## Ca2GeSe4 (space group #11)
DFT (PBEsol) results
cell volume: 353.4 Å³
number of formula units Z: 2

## half-Heusler MnPtSn (space group #216)
HSE06 hybrid DFT results
cell volume (12 atoms): 244.3 Å³